Compound  Space group  Case  Theory  Remark  Result
ordered Hf0.5Zr0.5O2  Pc  V_O–Ga_Hf complex, compositionally ordered alloy  DFT-HSE06  -  pair binding energy for EF at midgap (energy released on pairing) 1.13 eV; pair binding energy for neutral pair from neutral constituents (energy released on pairing) 3.74 eV
ferroelectric orthorhombic hafnium oxide  -  Si_Hf–F_O complex  DFT-r2SCAN  -  pair binding energy for F_O[+] + Si_Hf[0] ⇌ (F_O–Si_Hf)[+] (energy released on pairing) 0.70 eV; pair binding energy for F_O[+] + Si_Hf[2-] ⇌ (F_O–Si_Hf)[-] (energy released on pairing) 0.71 eV
baddeleyite (zirconia)  -  Ti_Zr–Mg_Zr complex  DFT-HSE06  the host may rearrange around Mg_Zr–Ti_Zr(+2); the host may rearrange around Mg_Zr(+1)  pair binding energy for Mg_Zr[+] + Ti_Zr[+] ⇌ (Mg_Zr–Ti_Zr)[2+] (energy released on pairing) -0.22 eV
α-quartz SiO2  P3221  N on O's site next to interstitial Li  DFT-HSE06  -  pair binding energy for EF at the VBM (energy released on pairing) -1.17 eV; pair binding energy for EF at midgap (energy released on pairing) 1.57 eV; pair binding energy for neutral pair from neutral constituents (energy released on pairing) 5.26 eV
zinc-blende boron nitride  -  Si_B–Be_B complex  DFT-r2SCAN  -  pair binding energy for Be_B[-] + Si_B[+] ⇌ (Be_B–Si_B)[0] (energy released on pairing) 0.85 eV
c-silicon  -  C_i–B_Si complex  DFT-r2SCAN  -  pair binding energy for B_Si[-] + C_i[+] ⇌ (B_Si–C_i)[0] (energy released on pairing) 1.79 eV; pair binding energy for B_Si[-] + C_i[0] ⇌ (B_Si–C_i)[-] (energy released on pairing) 1.08 eV
diamond-cubic germanium  Fd-3m  F_i–Sb_Ge complex  DFT-r2SCAN  -  pair binding energy for Sb_Ge[+] + F_i[-] ⇌ (Sb_Ge–F_i)[0] (energy released on pairing) 0.41 eV
zinc-blende gallium phosphide  F-43m  V_P–O_P complex  DFT-HSE06  the host may rearrange around O_P–v_P(0); O_P–v_P can rearrange into a lower defect; v_P can rearrange into a lower defect  pair binding energy for O_P[+] + V_P[-] ⇌ (O_P–V_P)[0] (energy released on pairing) 1.19 eV